First-principles data

formula & space group & functional & elongation of the equilibrium shape & flatness of the equilibrium shape & mean surface energy of the equilibrium shape [J/m²] & formation energy of a 5 nm particle [eV per atom] & sphericity of the equilibrium shape \\
\hline
tetragonal Ge$_{3}$Si & No. 115 & DFT (r2SCAN) & 1.08 & 1 & 1.23 & 0.219 & 0.96 \\